{"formula": "Al5Ir3La2", "sg": "Ibam", "case": "Mössbauer hyperfine parameters of 193Ir", "xc": "r²SCAN", "average Mössbauer isomer shift (IS) referenced to iridium metal [mm/s]": 0.71}
{"formula": "IrCo2Y6", "sg": "C2/m", "case": "Mössbauer hyperfine parameters of 193Ir", "xc": "r²SCAN", "average Mössbauer isomer shift (IS) referenced to iridium metal [mm/s]": 1.61}
{"formula": "Ir3PaK2O12", "sg": "C2", "case": "Mössbauer hyperfine parameters of 193Ir", "xc": "r²SCAN", "average Mössbauer isomer shift (IS) referenced to iridium metal [mm/s]": 0.47}
{"formula": "Ca2Ir4Ga3Al", "sg": "P-4m2", "case": "193Ir Mössbauer spectrum", "xc": "r²SCAN", "average Mössbauer isomer shift (IS) referenced to iridium metal [mm/s]": 0.60}